Simulation summary

Compound & Space group & Method & Result \\
\hline
AlGaMnO$_{4}$ & Cmcm, no. 63 & r2SCAN+U & effective mass of holes in the a direction 0.82 m₀; effective mass of holes in the c direction 2.3 m₀ \\
Ca$_{4}$N$_{4}$Zr & P$\bar{1}$, no. 2 & DFT (r2SCAN) & hole mass m$_{h}$ at 9 degrees from [1$\bar{1}$0] 1.7 m₀; hole mass m$_{h}$ at 4 degrees from [110] 3.4 m₀; hole effective mass at 9 degrees from the direction perpendicular to the ab plane 9.4 m₀ \\
Sr2FeGaO5 & Cmc21 & r2SCAN+U & effective mass of holes in the a direction 2.3 m₀; effective mass of holes in the c direction 7.3 m₀; m*$_{h}$,b 21 m₀ \\
C$_{15}$H$_{13}$Br$_{2}$MnN$_{3}$ & P$\bar{1}$, no. 2 & r2SCAN+rVV10 & m$_{h}$* (11° from a*) 46 m₀ \\
Sr2YAsO6 & R-3 & DFT (r2SCAN) & hole effective mass m$_{h}$* in the (001) plane 2.6 m₀; effective mass of holes in the c direction 2.7 m₀ \\
AsGa$_{3}$Te$_{3}$ & Pmn2$_{1}$, no. 31 & r2SCAN+rVV10 & effective mass of holes in the a direction 0.21 m₀; effective mass of holes in the c direction 0.95 m₀ \\
HgMgSe$_{2}$ & Pmn2$_{1}$, no. 31 & r2SCAN+rVV10 & effective mass of holes in the a direction 0.21 m₀; effective mass of holes in the c direction 1.4 m₀; m*$_{h}$,b 2.7 m₀ \\
Tl4TiSe4 & P21/c & r2SCAN+rVV10 & m$_{h}$* (6° from a*) 2.2 m₀; m*$_{h}$,b 3.6 m₀; m* of holes at 6° from the c-axis 6.3 m₀ \\
CsKAu2 & Amm2 & DFT (r2SCAN) & effective mass of holes in the c direction 0.28 m₀; m*$_{h}$,b 0.52 m₀; effective mass of holes in the a direction 0.56 m₀ \\
Ca$_{2}$FeNbO$_{6}$ & P2$_{1}$/c, no. 14 & r2SCAN+U & hole effective mass perpendicular to the ab plane 1.4 m₀; m*$_{h}$,b 5.7 m₀; effective mass of holes in the a direction 9.2 m₀ \\
cesium zinc phosphate & P2$_{1}$/c, no. 14 & DFT (r2SCAN) & m*$_{h}$,b 12 m₀; m$_{h}$* (12° from a*) 38 m₀ \\
MnPS4 & P-1 & r2SCAN+rVV10 & hole effective mass at 14 degrees from the direction perpendicular to the ab plane 1.5 m₀; hole effective mass at 21° from the a axis 3.8 m₀; effective mass of holes at 18° to the b-axis 12 m₀ \\
NaNpO$_{6}$Ta & P$\bar{3}$1c, no. 163 & DFT (r2SCAN) & effective mass of holes in the c direction 32 m₀ \\
Ba$_{3}$GaSb$_{3}$ & Pnma, no. 62 & r2SCAN+rVV10 & effective mass of holes in the a direction 0.42 m₀; effective mass of holes in the c direction 0.67 m₀; m*$_{h}$,b 3.3 m₀ \\
Na3H2Cl & P-3m1 & DFT (r2SCAN) & hole effective mass m$_{h}$* in the (001) plane 2.9 m₀; effective mass of holes in the c direction 12 m₀ \\
Ag$_{3}$Br$_{4}$Rb & I$\bar{4}$2m, no. 121 & r2SCAN+rVV10 & hole effective mass m$_{h}$* in the (001) plane 0.71 m₀; effective mass of holes in the c direction 5.7 m₀ \\
Na3AcBi2S6 & C2/m & r2SCAN+rVV10 & m*$_{h}$,b 0.78 m₀; m$_{h}$* (5° from a*) 0.92 m₀; m* of holes at 5° from the c-axis 2.1 m₀ \\
Li$_{5}$SSb & P4/mmm, no. 123 & DFT (r2SCAN) & hole effective mass m$_{h}$* in the (001) plane 0.22 m₀; effective mass of holes in the c direction 5.9 m₀ \\
Ag$_{2}$Cr$_{2}$MnSe$_{6}$ & C2/m, no. 12 & DFT (r2SCAN) & hole effective mass at 11° from the a axis 0.27 m₀; m*$_{h}$,b 0.86 m₀; hole effective mass at 11 degrees from the direction perpendicular to the ab plane 1.5 m₀ \\
O$_{2}$Sc$_{2}$Se & P$\bar{3}$m1, no. 164 & DFT (r2SCAN) & hole effective mass m$_{h}$* in the (001) plane 0.43 m₀; effective mass of holes in the c direction 4.0 m₀ \\
RbK4CuAs2 & P63/mmc & r2SCAN+rVV10 & hole effective mass m$_{h}$* in the (001) plane 3.4 m₀; effective mass of holes in the c direction 14 m₀ \\
BaS$_{2}$Sn & Pmc2$_{1}$, no. 26 & r2SCAN+rVV10 & m*$_{h}$,b 0.37 m₀; effective mass of holes in the c direction 0.42 m₀; effective mass of holes in the a direction 0.59 m₀ \\
Br$_{6}$NaRbTh & P$\bar{3}$1c, no. 163 & r2SCAN+rVV10 & hole effective mass m$_{h}$* in the (001) plane 18 m₀; effective mass of holes in the c direction 8.1 m₀ \\
HfNBr & Pmmn & r2SCAN+rVV10 & effective mass of holes in the a direction 0.36 m₀; m*$_{h}$,b 0.53 m₀ \\
GeK$_{2}$O$_{21}$S$_{6}$ & P$\bar{3}$, no. 147 & DFT (r2SCAN) & hole effective mass m$_{h}$* in the (001) plane 11 m₀ \\
C$_{17}$H$_{13}$AgClN$_{3}$O$_{4}$S & P$\bar{1}$, no. 2 & r2SCAN+rVV10 & hole effective mass at 14 degrees from the direction perpendicular to the ab plane 11 m₀; hole effective mass at 8° from the a axis 18 m₀ \\
La$_{10}$MgO$_{30}$Ti$_{7}$ & P3, no. 143 & DFT (r2SCAN) & hole effective mass m$_{h}$* in the (001) plane 2.8 m₀ \\
erbium thulium silver telluride (ErTmAg$_{2}$Te$_{4}$) & Cmm2 & r2SCAN+rVV10 & effective mass of holes in the c direction 0.35 m₀; m*$_{h}$,b 0.47 m₀; effective mass of holes in the a direction 0.47 m₀ \\
F$_{2}$H$_{8}$N$_{2}$O$_{6}$P$_{2}$ & C2/c, no. 15 & r2SCAN+rVV10 & m*$_{h}$,b 2.3 m₀; effective mass of holes in the c direction 3.2 m₀ \\
magnesium gallate & R3m, no. 160 & DFT (r2SCAN) & hole effective mass m$_{h}$* in the (001) plane 4.4 m₀; effective mass of holes in the c direction 4.0 m₀ \\
AmLiO$_{6}$SrTe & Pc, no. 7 & DFT (r2SCAN) & hole mass m$_{h}$ at 25 degrees from [101] 3.4 m₀; hole mass m$_{h}$ at 10 degrees from [10$\bar{1}$] 7.0 m₀; m*$_{h}$,b 7.7 m₀ \\
Cl$_{6}$Cs$_{5}$In & C2/m, no. 12 & r2SCAN+rVV10 & hole mass m$_{h}$ at 2 degrees from [10$\bar{1}$] 4.0 m₀; hole mass m$_{h}$ at 2 degrees from [101] 18 m₀; m*$_{h}$,b 38 m₀ \\